First-principles data

According to r2SCAN+rVV10, Ba3LaSe4 in No. 65 has a L* (CIELAB colour) of 39, a CIE 1976 a* coordinate of -2, a b* value of -13 and a C* (CIELAB color) of 13.

According to r2SCAN, BaAuSn in No. 44 has a L* (CIELAB colour) of 77, a CIE 1976 a* coordinate of -1, a b* value of 1 and a C* (CIELAB color) of 1.